First-principles data

| compound | space group | method | result |
|---|---|---|---|
| Nb$_2$MoRu | P4/mmm | OFR2 | conventional cell volume (Z = 1) 64.01 Å³ |
| zircon-type LuAsO$_4$ | - | DFT-PBEsol | unit cell volume 304.0 Å³; number of formula units Z 4; volume per atom 12.67 Å³ |
| Th3AsSe2 | Immm | DFT (r2SCAN) | unit cell volume 318.7 Å³; number of atoms in the cell 12; volume per atom 26.56 Å³ |
| Ta2CP | P63/mmc | DFT-PBEsol | unit cell volume (Z = 2) 105.8 Å³ |
| MgCuGe | P4/nmm | r²SCAN+rVV10 | unit-cell volume 97.14 Å³; number of atoms in the cell 6 |
| MgSnF$_6$ | Fm-3m | TM | cell volume (Z = 4) 491.7 Å³ |
| B1 CsCl | - | PET-OMAD-S (machine-learned potential) | conventional cell volume 326.9 Å³; number of atoms in the cell 8; volume per atom 40.87 Å³ |
| Co$_2$OsSi$_4$ | I4$_1$/a | DFT (r2SCAN) | cell volume (28 atoms) 360.6 Å³; volume per atom 12.88 Å³ |
| TlV3O6 | P21/m | DFT (r2SCAN) | unit-cell volume 297.8 Å³; number of atoms in the cell 20 |
| NaNdSe$_2$ | R-3m | MS1 | volume of the conventional unit cell (hexagonal axes, Z = 3) 329.0 Å³ |
| ZrS2 | Fm-3m | DFT-PBEsol | volume of the unit cell (12 atoms) 237.0 Å³ |
| KHSeO$_3$ | P-1 | DFT (r2SCAN) | unit cell volume 169.7 Å³; number of formula units Z 2; volume per atom 14.14 Å³ |
| KOsBeH$_7$ | P1 | DFT (r2SCAN) | unit cell volume (Z = 1) 111.1 Å³ |
| CoAuSn$_8$ | C222 | DFT-PBE | cell volume 490.5 Å³; number of atoms in the cell 20; volume per atom 24.53 Å³ |
| PbGe | F-43m | PW91 | unit cell volume (Z = 4) 270.4 Å³ |
| Mg$_2$YPd | Cmcm | PET-OMat-S (machine-learned potential) | cell volume V (16 atoms) 355.7 Å³ |
| Co$_3$PdNi$_6$ | P2$_1$/m | EAM (force field) | cell volume 228.6 Å³; number of formula units Z 2 |
| Ag$_2$Se$_3$STa$_2$O$_{14}$ | Pm | MACE-MPA-0+D3(BJ) (machine-learned potential) | unit cell volume 315.8 Å³; number of formula units Z 1 |
| CrAgAl2 | P4mm | DFT (r2SCAN) | unit cell volume 1230 Å³; number of formula units Z 20 |
| LuI$_3$ | P6$_3$/m | r²SCAN+D3(BJ) | unit cell volume 343.6 Å³; number of formula units Z 2 |
| CsGaS2-mC16 | C2/c | DFT-PBE | volume of the conventional unit cell 530.3 Å³; number of formula units Z 4 |
| Ga$_5$PSb$_4$ | I-4 | DFT (LDA) | unit cell volume 517.5 Å³; number of atoms in the cell 20; volume per atom 25.88 Å³ |
| ScIr$_3$B$_2$ | P6/mmm | PET-OMat-S (machine-learned potential) | unit cell volume (6 atoms) 78.45 Å³; volume per atom 13.07 Å³ |
| InGaN$_2$ | P3m1 | DFT (LDA) | volume of the conventional unit cell 52.78 Å³; number of formula units Z 1 |